Calculated properties

compound	symmetry	theory	ε(0)
GaVO4	Pnc2	r2SCAN meta-GGA	27